DFT results

compound & symmetry & case & method & remark & result \\
\hline
Ni2 Pd3 & I4/mmm, #139 & double counting: fixed, kelvin: 600 & PBEsol+DMFT at 600 K with a fixed double counting & - & magnetic-ion PDOS normalized to the total DOS at the poorer DMFT gap edge (0 when the gap is absent or determined by a wide band) 0.00 % \\
4H-SiC & - & C–Cl complex ($\mathrm{C_{i}}$–$\mathrm{Cl_{C}}$) & r2SCAN & Cl_C–C_i(-1) has rearranged away from the named sites & binding energy of the complex (positive means attraction) for ($\mathrm{Cl_{C}}$-$\mathrm{C_{i}}$)$^{-}$ from $\mathrm{Cl_{C}}^{0}$ + $\mathrm{C_{i}}^{-}$ 3.35 eV \\